{"compound": "V2CSb", "space_group": "R-3m", "method": "r2SCAN", "absorption of a small sphere in water (400 to 700 nm) [μm²/μm³]": 16, "absorption of a small sphere in water (700 to 1350 nm) [μm²/μm³]": 3.6}
{"compound": "CaRh2Bi2", "space_group": "P21/m", "method": "r2SCAN", "absorption of a small sphere in water (400 to 700 nm) [μm²/μm³]": 25, "absorption of a small sphere in water (700 to 1350 nm) [μm²/μm³]": 6.0}